First-principles data

BaAg2SnSeS3 in P1, triclinic, La_Ba defect, in the growth that favours it most by r2SCAN+rVV10 with HSE06 band edges (remark: further charges may be stable) → ΔEf(q = +1) with the Fermi energy at the VBM 0.68 eV, ΔEf(q = -1) with the Fermi energy at the VBM 2.29 eV
Sc2NiSn6 in Cmmm, orthorhombic by DFT-r2SCAN → B0 74 GPa
CaY5Te6 in C2/m, monoclinic by r2SCAN+rVV10 → bandwidth of hyperbolic dispersion 0.00 eV, avg. Im ε_inter for λ from 800 to 2500 nm 6.6
BaPt(AsO4)2 in P-3, trigonal by DFT-r2SCAN → B0 57 GPa
Ba4Ir3TaO12 in R-3m, rhombohedral, at 600 K by DFT-r2SCAN → grain-interior phonon thermal conductivity parallel to a at 100 nm grain size 1.9 W m⁻¹ K⁻¹, lattice thermal conductivity along the b axis within a single 100 nm grain 1.9 W m⁻¹ K⁻¹, lattice thermal conductivity κL of an individual 100 nm crystallite along the c axis 2.6 W m⁻¹ K⁻¹
Ca2CoIrN2 in Pmmm, orthorhombic by DFT-r2SCAN → Co 3d PDOS per atom integrated over occupied states 7.6, DOS-weighted average of E − EF over occupied Co 3d states -2.14 eV, Ir 5d PDOS per atom integrated over occupied states 7.7, DOS-weighted average of E − EF over occupied Ir 5d states -2.72 eV, N 2p PDOS per atom integrated over occupied states 4.4, DOS-weighted average of E − EF over occupied N 2p states -4.56 eV
CrPd2 in Pnma by DFT-r2SCAN → ρλ along the worst axis 18.8 ×10⁻¹⁶ Ω m²
ZrPdAs in P-62m, hexagonal by DFT-r2SCAN → Zr 4d PDOS per atom integrated over occupied states 3.1, DOS-weighted average of E − EF over occupied Zr 4d states -2.89 eV, Pd 4d PDOS per atom integrated over occupied states 9.2, DOS-weighted average of E − EF over occupied Pd 4d states -4.02 eV, As 4s PDOS per atom integrated over occupied states 1.5, DOS-weighted average of E − EF over occupied As 4s states -12.65 eV
Co3Ga2Al in P4/mmm, tetragonal by DFT-r2SCAN → length of lattice vector a 2.839 Å, unit cell dimension c 8.494 Å, crystallographic density Dx 8.327 g/cm³, average nearest-neighbour interatomic distance 2.455 Å
Zr2RuPtSb2 in I-42d by HSE06 with spin–orbit coupling → intrinsic σ/τ at 900 K 0.00054 ×10¹⁸ per Ω m s
Rb3LaF7 in Cm, monoclinic by DFT-r2SCAN → Vzz at the La nucleus 6.02 ×10²¹ V/m², asymmetry parameter η of the La EFG tensor 0.20, La quadrupolar coupling constant CQ (absolute value) 30.0 MHz, max. NQR freq. (La) 6.40 MHz
Ca2CuO2F2 in I4/mmm, tetragonal by optB86b-vdW+U → cell volume per atom 12.6 A^3/atom
Ti6GeN in R-3m by DFT-r2SCAN (remark: metallic, and in good metals electrons carry most of the heat) → Pugh's ratio B/G 2.10, longitudinal sound velocity vL 6.89 km/s, shear wave velocity 3.72 km/s, average sound velocity 4.15 km/s, Debye temp. 498 K, minimum lattice contribution to the thermal conductivity 1.3 W m⁻¹ K⁻¹
bilayer V2O5 by r2SCAN+rVV10 (remark: this method failed a lab check: normal stiffness) → normal stiffness Kn 130.5 GPa/nm
L12 TiAl3 in Pm-3m, cubic, +1% uniaxial strain along [110] by DFT-r2SCAN → minimum optical phonon frequency ω_min at the Γ point (imaginary modes negative) 266.7 cm⁻¹
NiMn5(PO4)6 in R3, rhombohedral by r2SCAN+U → ⟨V_Bader⟩(Ni) 8.5 Å^3, ⟨V_Bader⟩(Mn) 8.5 Å^3, ⟨V_Bader⟩(P) 2.8 Å^3, ⟨V_Bader⟩(O) 14.7 Å^3
As in P-3m1, trigonal by DFT-r2SCAN → theoretical Eg 0.00 eV; vs expt.: As (grey amorphous): band gap 1.2 eV (300 K)
MnCoZn2 in I4/mmm, tetragonal by DFT-r2SCAN → Co quadrupolar coupling constant CQ (absolute value) 30.6 MHz, max. NQR freq. (Co) 6.56 MHz
Au2SiSe3 in Cmc21, orthorhombic, on the lattice of Ag2SiSe3 by SCAN (remark: doubtful) → harmonic mean of the directional hole effective masses 0.875 m_e
CsRb2PdF5 in P4/mbm, tetragonal by DFT-r2SCAN → Cs 5p PDOS per atom integrated over occupied states 5.9, Cs 5p-band center vs. VBM (occupied states) -6.38 eV, Rb 4p PDOS per atom integrated over occupied states 6.0, Rb 4p-band center vs. VBM (occupied states) -8.38 eV, Pd 4d PDOS per atom integrated over occupied states 8.4, Pd 4d-band center vs. VBM (occupied states) -1.10 eV
Rb3Np2HfS6 in C2/m, monoclinic by r2SCAN+rVV10 → magnetic moment per atom 0.00 μB/atom
Zr3O in Imma, orthorhombic by DFT-r2SCAN → ΔEf -1.51 eV per atom
La4PtTe2S in P2/m, monoclinic by r2SCAN+rVV10 → lanthanum 5d density of states at the Fermi energy per eV per lanthanum atom 0.84, lanthanum 4f density of states at the Fermi energy per eV per lanthanum atom 0.097, platinum 5d density of states at the Fermi energy per eV per platinum atom 0.10, tellurium 5s density of states at the Fermi energy per eV per tellurium atom 0.006, tellurium 5p density of states at the Fermi energy per eV per tellurium atom 0.094, sulfur 3p density of states at the Fermi energy per eV per sulfur atom 0.036
La2Pd3Zn5 in Ibam by DFT-r2SCAN → free-carrier plasma energy without interband screening 3.56 eV, lowest of the three principal unscreened plasma energies 3.28 eV, lowest bulk plasmon energy 11.51 eV, LSPR quality factor −ε′/ε″ (λ = 633 nm) 0.69, opaque-surface solar absorptance α_sol 32 %, VLT (10 nm film) 32 %